DFT results

formula & space group & functional & result \\
\hline
La5Sn3 & P63/mcm & r²SCAN & volume of the conventional unit cell 555.3 Å³; number of formula units Z 2 \\
LiAgZrSe$_3$ & P2$_1$/m & r²SCAN & cell volume (Z = 2) 276.7 Å³ \\
NbPSe & P4/nmm & PET-OMat-S (machine-learned potential) & volume of the conventional unit cell 113.6 Å³; number of formula units Z 2 \\
Cs$_3$PdAuO$_4$ & P1 & r2SCAN+rVV10 & unit cell volume (9 atoms) 215.0 Å³; volume per atom 23.89 Å³ \\
HfTaNi$_6$ & P$\bar{6}$m2 & r²SCAN & unit cell volume 98.08 Å³; number of atoms in the cell 8 \\
Fe$_7$Co$_4$Ni$_3$ & Pm & PBEsol & unit cell volume (Z = 1) 151.2 Å³ \\
PdRh & P4/mmm & PBEsol & unit cell volume (Z = 1) 28.01 Å³ \\
BaAg$_2$GeS$_4$ & I$\bar{4}$2m & HSE06 & cell volume V 382.4 Å³; number of atoms in the cell 16 \\
Ba3STe2 & I4/mmm & SCAN+rVV10 & unit-cell volume (Z = 2) 478.5 Å³ \\
WAu5 & P-62m & MACE-MPA-0 (machine-learned potential) & cell volume V (Z = 1) 104.0 Å³; volume per atom 17.33 Å³ \\
La$_2$NiZn$_3$ & Pmm2 & MACE-MPA-0 (machine-learned potential) & cell volume V 134.0 Å³; number of atoms in the cell 6 \\
ScTaN$_2$ & P6$_3$/mmc & r²SCAN & unit cell volume (8 atoms) 86.32 Å³ \\
CdGeCS & Pmm2 & PBEsol & cell volume V 70.37 Å³; number of atoms in the cell 4 \\
Mn$_2$Co$_4$AlSb & I4$_1$/amd & r²SCAN & conventional cell volume (32 atoms) 393.9 Å³ \\
GeHfO$_4$ & Cmmm & r²SCAN & cell volume V (Z = 2) 131.4 Å³ \\
paraelectric lithium metatantalate & - & PBE & unit cell volume (hexagonal axes, 30 atoms) 326.5 Å³ \\